First-principles data

PBEsol gives monoclinic MnIn₁₅Te₈S₁₆ (Cm) an average volume per atom of 30.7 Å^3/atom.
r²SCAN+U gives trigonal CaInNpCl₆ (P3̄1c) an average volume per atom of 33.3 Å^3/atom.
r2SCAN predicts that Hf2Zr2Co2In5 (P2/m) has an average volume per atom of 20.1 Å^3/atom.
r²SCAN+U predicts that triclinic Cu₃NiO₄ (P1̄) has an average volume per atom of 10.1 Å^3/atom.
r2SCAN gives monoclinic Sc₃Pd₂Ag₄ (C2/c) an average volume per atom of 17.9 Å^3/atom.
LDA gives trigonal ordered Mg₀.₅Zn₀.₅Se (P3m1) an average volume per atom of 23.4 Å^3/atom.
r2SCAN predicts that cubic CaYMg₂ (Fm3̄m) has an average volume per atom of 29.3 Å^3/atom.
MACE-MPA-0 (machine-learned potential) gives orthorhombic Cd₄Bi₆O₁₃ (Amm2) an average volume per atom of 16.4 Å^3/atom.